At the r2SCAN level, AlPaGeO6 (P-31c) shows an electrons per atom (filled shells, Ge 4s) of 0.6, a band centre from the valence band top (filled shells, Ge 4s) of -7.25 eV, an electrons per atom (filled shells, Ge 4p) of 0.9, a band centre from the valence band top (filled shells, Ge 4p) of -4.44 eV, an electrons per atom (filled shells, O 2p) of 4.9 and a band centre from the valence band top (filled shells, O 2p) of -2.41 eV.
According to r2SCAN, SrScCmO<sub>4</sub> (Cmc2<sub>1</sub>) has an electrons per atom (filled shells, Sc 3d) of 1.3, a band centre from the valence band top (filled shells, Sc 3d) of -2.44 eV, an electrons per atom (filled shells, Cm 6d) of 1.2, a band centre from the valence band top (filled shells, Cm 6d) of -2.31 eV, an electrons per atom (filled shells, Cm 5f) of 7.1 and a band centre from the valence band top (filled shells, Cm 5f) of -1.02 eV.
At the r2SCAN+rVV10 level, C<sub>6</sub>H<sub>12</sub>F<sub>6</sub>N<sub>2</sub>OSi (P2<sub>1</sub>) shows an electrons per atom (filled shells, C 2p) of 2.8, a band centre from the valence band top (filled shells, C 2p) of -3.89 eV, an electrons per atom (filled shells, O 2p) of 5.0, a band centre from the valence band top (filled shells, O 2p) of -3.03 eV, an electrons per atom (filled shells, F 2p) of 5.7 and a band centre from the valence band top (filled shells, F 2p) of -3.22 eV.
According to r2SCAN, Na<sub>3</sub>BP<sub>2</sub> (P2<sub>1</sub>/c) has an electrons per atom (filled shells, B 2p) of 2.5, an electrons per atom (filled shells, P 3p) of 4.2 and a band centre from the valence band top (filled shells, P 3p) of -1.89 eV.
According to r2SCAN+rVV10, CsSb (P2<sub>1</sub>2<sub>1</sub>2<sub>1</sub>) has an electrons per atom (filled shells, Cs 5p) of 6.0, a band centre from the valence band top (filled shells, Cs 5p) of -9.65 eV, an electrons per atom (filled shells, Sb 5s) of 1.7, a band centre from the valence band top (filled shells, Sb 5s) of -8.64 eV, an electrons per atom (filled shells, Sb 5p) of 3.9 and a band centre from the valence band top (filled shells, Sb 5p) of -1.76 eV.
According to r2SCAN, SrHf(AsO4)2 (P-3) has an electrons per atom (filled shells, Hf 5d) of 1.7, a band centre from the valence band top (filled shells, Hf 5d) of -3.88 eV, an electrons per atom (filled shells, As 4s) of 0.5, a band centre from the valence band top (filled shells, As 4s) of -8.46 eV, an electrons per atom (filled shells, As 4p) of 1.1 and a band centre from the valence band top (filled shells, As 4p) of -4.69 eV.
At the r2SCAN level, La<sub>11</sub>Zn<sub>4</sub>In<sub>9</sub> (Cmmm) shows an electrons per atom (filled shells, In 5s) of 1.2, a band centre from the Fermi level (filled shells, In 5s) of -5.41 eV, an electrons per atom (filled shells, In 5p) of 2.1 and a band centre from the Fermi level (filled shells, In 5p) of -1.64 eV.
At the r2SCAN level, Gd3Y5O12 (P1) shows an electrons per atom (filled shells, O 2p) of 4.9 and a band centre from the valence band top (filled shells, O 2p) of -1.52 eV.
At the r2SCAN+rVV10 level, CsLiUS<sub>3</sub> (Cmcm) shows an electrons per atom (filled shells, Cs 5p) of 6.0, a band centre from the valence band top (filled shells, Cs 5p) of -8.53 eV, an electrons per atom (filled shells, U 6d) of 2.4, an electrons per atom (filled shells, U 5f) of 2.9, a band centre from the valence band top (filled shells, U 5f) of -0.78 eV and an electrons per atom (filled shells, S 3p) of 4.7.
At the r2SCAN+rVV10 level, Ba<sub>3</sub>ZnGa (Cmcm) shows an electrons per atom (filled shells, Ba 5p) of 6.0, a band centre from the Fermi level (filled shells, Ba 5p) of -14.17 eV, an electrons per atom (filled shells, Zn 3d) of 10, a band centre from the Fermi level (filled shells, Zn 3d) of -7.29 eV, an electrons per atom (filled shells, Ga 4s) of 1.7 and a band centre from the Fermi level (filled shells, Ga 4s) of -5.51 eV.
At the r2SCAN+rVV10 level, Ba<sub>2</sub>ZnZrSe<sub>5</sub> (Cmc2<sub>1</sub>) shows an electrons per atom (filled shells, Ba 5p) of 6.0, a band centre from the valence band top (filled shells, Ba 5p) of -12.32 eV, an electrons per atom (filled shells, Zn 3d) of 10, a band centre from the valence band top (filled shells, Zn 3d) of -6.29 eV, an electrons per atom (filled shells, Zr 4d) of 2.6 and an electrons per atom (filled shells, Se 4p) of 5.1.
According to r2SCAN+rVV10, Na4BaSb2 (R-3m) has an electrons per atom (filled shells, Ba 5p) of 6.0, a band centre from the valence band top (filled shells, Ba 5p) of -13.56 eV, an electrons per atom (filled shells, Sb 5s) of 1.7, a band centre from the valence band top (filled shells, Sb 5s) of -7.92 eV, an electrons per atom (filled shells, Sb 5p) of 4.8 and a band centre from the valence band top (filled shells, Sb 5p) of -1.02 eV.
According to r2SCAN+rVV10, BiHfSe (C2/m) has an electrons per atom (filled shells, Bi 6s) of 1.8, a band centre from the Fermi level (filled shells, Bi 6s) of -11.00 eV, an electrons per atom (filled shells, Bi 6p) of 3.3, a band centre from the Fermi level (filled shells, Bi 6p) of -2.78 eV, an electrons per atom (filled shells, Hf 5d) of 2.9 and an electrons per atom (filled shells, Se 4p) of 4.4.
At the r2SCAN+rVV10 level, Hg3TeCl4 (Pbca) shows an electrons per atom (filled shells, Cl 3p) of 5.6 and a band centre from the valence band top (filled shells, Cl 3p) of -1.73 eV.
According to r2SCAN, Cs<sub>2</sub>KSnF<sub>8</sub> (P2/m) has an electrons per atom (filled shells, Sn 5p) of 0.7, a band centre from the valence band top (filled shells, Sn 5p) of -2.63 eV, an electrons per atom (filled shells, F 2p) of 5.6 and a band centre from the valence band top (filled shells, F 2p) of -1.13 eV.
According to r2SCAN+rVV10, TlCdPuTe<sub>3</sub> (Cmcm) has an electrons per atom (filled shells, Tl 6s) of 1.9, a band centre from the valence band top (filled shells, Tl 6s) of -5.21 eV, an electrons per atom (filled shells, Tl 6p) of 1.0, an electrons per atom (filled shells, Cd 4d) of 10, a band centre from the valence band top (filled shells, Cd 4d) of -9.02 eV and an electrons per atom (filled shells, Pu 6d) of 2.2.